Ca8AgIn2 (space group C2/m) by r²SCAN -> interband ε2 at 0.5 eV 49, interband ε2 at 0.75 eV 43, interband ε2 at 1 eV 33, interband ε2 at 1.25 eV 26, interband ε2 at 1.5 eV 20, interband ε2 at 2 eV 11
MnFe7 (space group Im-3m) by r²SCAN -> interband ε2 at 0.5 eV 63, interband ε2 at 0.75 eV 21, interband ε2 at 1 eV 13, interband ε2 at 1.25 eV 13, interband ε2 at 1.5 eV 14, interband ε2 at 2 eV 15
monoclinic Cu3Ag (space group #11) by r²SCAN -> interband ε2 at 0.5 eV 57, interband ε2 at 0.75 eV 18, interband ε2 at 1 eV 7.0, interband ε2 at 1.25 eV 3.4, interband ε2 at 1.5 eV 2.2, interband ε2 at 2 eV 6.9
rhombohedral CaRhPd2In4 (space group #166) by r²SCAN -> interband ε2 at 0.5 eV 49, interband ε2 at 0.75 eV 35, interband ε2 at 1 eV 28, interband ε2 at 1.25 eV 22, interband ε2 at 1.5 eV 15, interband ε2 at 2 eV 12
orthorhombic Ba3Sn4Bi4 (space group #71) by r²SCAN+rVV10 -> interband ε2 at 3 eV 16, interband ε2 at 5 eV 6.4
hexagonal NbNiCu (space group #187) by r²SCAN -> interband ε2 at 3 eV 19, interband ε2 at 5 eV 8.7
tetragonal La2Ni4ZnP3 (space group #115) by r²SCAN -> interband ε2 at 3 eV 11, interband ε2 at 5 eV 8.9
CaAu6Zn6 (space group Immm) by r²SCAN -> interband ε2 at 0.5 eV 121, interband ε2 at 0.75 eV 92, interband ε2 at 1 eV 62, interband ε2 at 1.25 eV 40, interband ε2 at 1.5 eV 26, interband ε2 at 2 eV 16
orthorhombic YbNiSn (space group #62) by r²SCAN -> interband ε2 at 0.5 eV 73, interband ε2 at 0.75 eV 49, interband ε2 at 1 eV 28, interband ε2 at 1.25 eV 19, interband ε2 at 1.5 eV 16, interband ε2 at 2 eV 15
PdTi3Se6 (space group R-3) by r²SCAN -> interband ε2 at 3 eV 9.7, interband ε2 at 5 eV 6.7
Sc (space group P63/mmc) by r²SCAN -> interband ε2 at 0.5 eV 45, interband ε2 at 0.75 eV 35, interband ε2 at 1 eV 28, interband ε2 at 1.25 eV 27, interband ε2 at 1.5 eV 22, interband ε2 at 2 eV 14
orthorhombic Ni5Cu6Zn (space group #65) by r²SCAN -> interband ε2 at 0.5 eV 76, interband ε2 at 0.75 eV 64, interband ε2 at 1 eV 47, interband ε2 at 1.25 eV 35, interband ε2 at 1.5 eV 25, interband ε2 at 2 eV 17
hexagonal La5Pt3 (space group #193) by r²SCAN -> interband ε2 at 3 eV 7.4, interband ε2 at 5 eV 8.6
monoclinic HfZr5P6 (space group #12) by r²SCAN -> interband ε2 at 3 eV 11, interband ε2 at 5 eV 9.5
hexagonal Hf3Ni2Cu4 (space group #189) by r²SCAN -> interband ε2 at 3 eV 17, interband ε2 at 5 eV 8.4
trigonal Mn2AlO6 (space group #162) by r²SCAN+U -> interband ε2 at 3 eV 3.0, interband ε2 at 5 eV 8.0
trigonal Zr6N (space group #162) by r²SCAN -> interband ε2 at 3 eV 13, interband ε2 at 5 eV 8.3
tetragonal SrMg6Zn2 (space group #123) by r²SCAN -> interband ε2 at 3 eV 3.4, interband ε2 at 5 eV 1.2
Sc6SnSe3S2 (space group C2/m) by r²SCAN -> interband ε2 at 0.5 eV 78, interband ε2 at 0.75 eV 29, interband ε2 at 1 eV 20, interband ε2 at 1.25 eV 14, interband ε2 at 1.5 eV 11, interband ε2 at 2 eV 9.2
orthorhombic BaHfCuAs3 (space group #63) by r²SCAN -> interband ε2 at 0.5 eV 4.9, interband ε2 at 0.75 eV 7.4, interband ε2 at 1 eV 9.5, interband ε2 at 1.25 eV 17, interband ε2 at 1.5 eV 19, interband ε2 at 2 eV 8.6
monoclinic CaMg2Au8 (space group #12) by r²SCAN -> interband ε2 at 3 eV 6.3, interband ε2 at 5 eV 4.8
trigonal Ti6NbMo2 (space group #164) by r²SCAN -> interband ε2 at 0.5 eV 121, interband ε2 at 0.75 eV 67, interband ε2 at 1 eV 47, interband ε2 at 1.25 eV 40, interband ε2 at 1.5 eV 34, interband ε2 at 2 eV 22
cubic MgZrRhPd (space group #216) by r²SCAN -> interband ε2 at 3 eV 13, interband ε2 at 5 eV 10
orthorhombic Y2Zn2Ga (space group #65) by r²SCAN -> interband ε2 at 0.5 eV 66, interband ε2 at 0.75 eV 32, interband ε2 at 1 eV 19, interband ε2 at 1.25 eV 15, interband ε2 at 1.5 eV 17, interband ε2 at 2 eV 12